Calculated properties

According to r²SCAN shifted to the HSE06 gap, Cs2SrN12 (No. 63) has a direct absorption onset at α = 1 μm⁻¹ of 5.35 eV, a computed onset energy in excess of the band gap E_g of 0.14 eV, a direct absorption onset at α = 10 μm⁻¹ of 5.56 eV, an absorption coefficient at 589 nm from direct transitions of 0.00 per μm and a photovoltaic efficiency limit of a 0.5 μm film from direct optical transitions of 0.0 %.
At the r²SCAN shifted to the HSE06 gap level, SrBi(BF4)F6 (P21/c) shows a direct absorption onset at α = 1 μm⁻¹ of 5.39 eV, a computed onset energy in excess of the band gap E_g of 0.44 eV, a direct absorption onset at α = 10 μm⁻¹ of 5.78 eV, an absorption coefficient at 589 nm from direct transitions of 0.00 per μm and a photovoltaic efficiency limit of a 0.5 μm film from direct optical transitions of 0.0 %.
At the r²SCAN shifted to the HSE06 gap level, Cs2TeO2F4 (C2/m) shows a direct absorption onset at α = 1 μm⁻¹ of 5.67 eV, a computed onset energy in excess of the band gap E_g of 0.51 eV, a direct absorption onset at α = 10 μm⁻¹ of 6.13 eV, an absorption coefficient at 589 nm from direct transitions of 0.00 per μm and a photovoltaic efficiency limit of a 0.5 μm film from direct optical transitions of 0.0 %.
At the r²SCAN+U shifted to the HSE06 gap level, CrNiO4 (No. 63) shows a direct absorption onset at α = 1 μm⁻¹ of 3.20 eV, a computed onset energy in excess of the band gap E_g of 0.04 eV, a direct absorption onset at α = 10 μm⁻¹ of 3.56 eV, an absorption coefficient at 589 nm from direct transitions of 0.00 per μm and a photovoltaic efficiency limit of a 0.5 μm film from direct optical transitions of 2.8 %.
According to r²SCAN+rVV10 shifted to the HSE06 gap, C6H14ClNO (No. 4) has a direct absorption onset at α = 1 μm⁻¹ of 7.25 eV, a computed onset energy in excess of the band gap E_g of 0.41 eV, a direct absorption onset at α = 10 μm⁻¹ of 7.60 eV, an absorption coefficient at 589 nm from direct transitions of 0.00 per μm and a photovoltaic efficiency limit of a 0.5 μm film from direct optical transitions of 0.0 %.
According to r²SCAN+U+rVV10 shifted to the HSE06 gap, CoAuF6 (P-1) has a direct absorption onset at α = 1 μm⁻¹ of 3.65 eV, a computed onset energy in excess of the band gap E_g of 0.31 eV, a direct absorption onset at α = 10 μm⁻¹ of 3.91 eV, an absorption coefficient at 589 nm from direct transitions of 0.00 per μm and a photovoltaic efficiency limit of a 0.5 μm film from direct optical transitions of 0.8 %.
According to r²SCAN+rVV10 shifted to the HSE06 gap, GaAuSe2 (No. 84) has a direct absorption onset at α = 1 μm⁻¹ of 3.45 eV, a computed onset energy in excess of the band gap E_g of 0.66 eV, a direct absorption onset at α = 10 μm⁻¹ of 3.73 eV, an absorption coefficient at 589 nm from direct transitions of 0.00 per μm and a photovoltaic efficiency limit of a 0.5 μm film from direct optical transitions of 1.1 %.
According to r²SCAN shifted to the HSE06 gap, NaSF5 (No. 62) has a direct absorption onset at α = 1 μm⁻¹ of 7.06 eV, a computed onset energy in excess of the band gap E_g of 0.01 eV, a direct absorption onset at α = 10 μm⁻¹ of 7.12 eV, an absorption coefficient at 589 nm from direct transitions of 0.00 per μm and a photovoltaic efficiency limit of a 0.5 μm film from direct optical transitions of 0.0 %.
According to r²SCAN shifted to the HSE06 gap, Zn2CaCs3F9 (No. 164) has a direct absorption onset at α = 1 μm⁻¹ of 7.86 eV, a computed onset energy in excess of the band gap E_g of 0.42 eV, a direct absorption onset at α = 10 μm⁻¹ of 8.51 eV, an absorption coefficient at 589 nm from direct transitions of 0.00 per μm and a photovoltaic efficiency limit of a 0.5 μm film from direct optical transitions of 0.0 %.
According to r²SCAN+rVV10 shifted to the HSE06 gap, 4H-CdBr2 has a direct absorption onset at α = 1 μm⁻¹ of 4.25 eV, a computed onset energy in excess of the band gap E_g of 0.19 eV, a direct absorption onset at α = 10 μm⁻¹ of 4.97 eV, an absorption coefficient at 589 nm from direct transitions of 0.00 per μm and a photovoltaic efficiency limit of a 0.5 μm film from direct optical transitions of 0.0 %.
According to r²SCAN shifted to the HSE06 gap, W2BiAgO8 (No. 82) has a direct absorption onset at α = 1 μm⁻¹ of 4.00 eV, a computed onset energy in excess of the band gap E_g of 0.12 eV, a direct absorption onset at α = 10 μm⁻¹ of 4.43 eV, an absorption coefficient at 589 nm from direct transitions of 0.00 per μm and a photovoltaic efficiency limit of a 0.5 μm film from direct optical transitions of 0.0 %.
At the r²SCAN shifted to the HSE06 gap level, Cu3TaNbO8 (P1) shows a direct absorption onset at α = 1 μm⁻¹ of 3.48 eV, a computed onset energy in excess of the band gap E_g of 0.18 eV, a direct absorption onset at α = 10 μm⁻¹ of 3.80 eV, an absorption coefficient at 589 nm from direct transitions of 0.00 per μm and a photovoltaic efficiency limit of a 0.5 μm film from direct optical transitions of 1.4 %.
At the r²SCAN shifted to the HSE06 gap level, TlBe2PuF8 (R-3) shows a direct absorption onset at α = 1 μm⁻¹ of 6.53 eV, a computed onset energy in excess of the band gap E_g of 2.74 eV, a direct absorption onset at α = 10 μm⁻¹ of 6.93 eV, an absorption coefficient at 589 nm from direct transitions of 0.00 per μm and a photovoltaic efficiency limit of a 0.5 μm film from direct optical transitions of 0.0 %.
At the r²SCAN+rVV10 shifted to the HSE06 gap level, KCsSiSe2S (No. 12) shows a direct absorption onset at α = 1 μm⁻¹ of 3.82 eV, a computed onset energy in excess of the band gap E_g of 0.38 eV, a direct absorption onset at α = 10 μm⁻¹ of 4.33 eV, an absorption coefficient at 589 nm from direct transitions of 0.00 per μm and a photovoltaic efficiency limit of a 0.5 μm film from direct optical transitions of 0.3 %.
According to r²SCAN shifted to the HSE06 gap, MoErO4Br (No. 2) (remark: 4f levels left out) has a direct absorption onset at α = 1 μm⁻¹ of 3.87 eV, a computed onset energy in excess of the band gap E_g of 0.88 eV, a direct absorption onset at α = 10 μm⁻¹ of 4.35 eV, an absorption coefficient at 589 nm from direct transitions of 0.00 per μm and a photovoltaic efficiency limit of a 0.5 μm film from direct optical transitions of 0.5 %.
At the r²SCAN+rVV10 shifted to the HSE06 gap level, C25H20Cl4O8S4Si (No. 82) shows a direct absorption onset at α = 1 μm⁻¹ of 4.11 eV, a computed onset energy in excess of the band gap E_g of 0.07 eV, a direct absorption onset at α = 10 μm⁻¹ of 4.11 eV, an absorption coefficient at 589 nm from direct transitions of 0.00 per μm and a photovoltaic efficiency limit of a 0.5 μm film from direct optical transitions of 0.0 %.
According to r²SCAN+rVV10 shifted to the HSE06 gap, C12H19BiN2O4S (No. 7) has a direct absorption onset at α = 1 μm⁻¹ of 5.17 eV, a computed onset energy in excess of the band gap E_g of 0.08 eV, a direct absorption onset at α = 10 μm⁻¹ of 5.31 eV, an absorption coefficient at 589 nm from direct transitions of 0.00 per μm and a photovoltaic efficiency limit of a 0.5 μm film from direct optical transitions of 0.0 %.
According to r²SCAN+rVV10 shifted to the HSE06 gap, TlHgCl3 (Pnma) has a direct absorption onset at α = 1 μm⁻¹ of 3.81 eV, a computed onset energy in excess of the band gap E_g of 0.36 eV, a direct absorption onset at α = 10 μm⁻¹ of 4.11 eV, an absorption coefficient at 589 nm from direct transitions of 0.00 per μm and a photovoltaic efficiency limit of a 0.5 μm film from direct optical transitions of 0.5 %.
At the r²SCAN+rVV10 shifted to the HSE06 gap level, CaLiRbBr4 (No. 11) shows a direct absorption onset at α = 1 μm⁻¹ of 5.51 eV, a computed onset energy in excess of the band gap E_g of 0.14 eV, a direct absorption onset at α = 10 μm⁻¹ of 6.30 eV, an absorption coefficient at 589 nm from direct transitions of 0.00 per μm and a photovoltaic efficiency limit of a 0.5 μm film from direct optical transitions of 0.0 %.
At the r²SCAN+rVV10 shifted to the HSE06 gap level, C6H12Cl2MnN4O2 (No. 14) shows a direct absorption onset at α = 1 μm⁻¹ of 5.62 eV, a computed onset energy in excess of the band gap E_g of 0.61 eV, a direct absorption onset at α = 10 μm⁻¹ of 6.57 eV, an absorption coefficient at 589 nm from direct transitions of 0.00 per μm and a photovoltaic efficiency limit of a 0.5 μm film from direct optical transitions of 0.0 %.
According to r²SCAN+rVV10 shifted to the HSE06 gap, C5H10CuO6 (No. 4) has a direct absorption onset at α = 1 μm⁻¹ of 4.88 eV, a computed onset energy in excess of the band gap E_g of 0.79 eV, a direct absorption onset at α = 10 μm⁻¹ of 5.69 eV, an absorption coefficient at 589 nm from direct transitions of 0.00 per μm and a photovoltaic efficiency limit of a 0.5 μm film from direct optical transitions of 0.0 %.
According to r²SCAN+rVV10 shifted to the HSE06 gap, C4H5N3BrCl (P-1) has a direct absorption onset at α = 1 μm⁻¹ of 3.39 eV, a computed onset energy in excess of the band gap E_g of 0.02 eV, a direct absorption onset at α = 10 μm⁻¹ of 3.82 eV, an absorption coefficient at 589 nm from direct transitions of 0.00 per μm and a photovoltaic efficiency limit of a 0.5 μm film from direct optical transitions of 1.7 %.
At the r²SCAN+U shifted to the HSE06 gap level, V3P2O8 (No. 2) shows a direct absorption onset at α = 1 μm⁻¹ of 3.49 eV, a computed onset energy in excess of the band gap E_g of 0.23 eV, a direct absorption onset at α = 10 μm⁻¹ of 5.58 eV, an absorption coefficient at 589 nm from direct transitions of 0.00 per μm and a photovoltaic efficiency limit of a 0.5 μm film from direct optical transitions of 1.1 %.
According to r²SCAN+rVV10 shifted to the HSE06 gap, Rb4Hf3S14 (C2/c) has a direct absorption onset at α = 1 μm⁻¹ of 2.87 eV, a computed onset energy in excess of the band gap E_g of 0.02 eV, an absorption coefficient at 589 nm from direct transitions of 0.00 per μm and a photovoltaic efficiency limit of a 0.5 μm film from direct optical transitions of 6.0 %.